According to r2SCAN meta-GGA, Nb4Ni2In5 in P2/m has an energy above the ground-state hull of 101 meV atom⁻¹, a cohesive energy per atom of 4.36 eV/atom, a density of states at the Fermi energy of 0.47 per eV per atom, a bare electronic specific heat coefficient γ of 12.2 mJ/(mol K²) and a crystal density of 8.78 g cm⁻³.
According to r2SCAN meta-GGA, Zr₂MgScN in No. 123 has an energy above the ground-state hull of 41 meV atom⁻¹, a cohesive energy per atom of 5.23 eV/atom, a density of states at the Fermi energy of 0.44 per eV per atom, a bare electronic specific heat coefficient γ of 5.15 mJ/(mol K²) and a crystal density of 4.82 g cm⁻³.
According to r2SCAN meta-GGA, Cu₄PdCa in No. 187 has an energy above the ground-state hull of 0.0 meV atom⁻¹, a cohesive energy per atom of 3.87 eV/atom, a density of states at the Fermi energy of 0.30 per eV per atom, a bare electronic specific heat coefficient γ of 4.20 mJ/(mol K²) and a crystal density of 7.24 g cm⁻³.
According to r2SCAN meta-GGA, AgCu₂La₆ in No. 71 has an energy above the ground-state hull of 31 meV atom⁻¹, a cohesive energy per atom of 3.91 eV/atom, a density of states at the Fermi energy of 1.12 per eV per atom, a bare electronic specific heat coefficient γ of 23.76 mJ/(mol K²) and a crystal density of 6.61 g cm⁻³.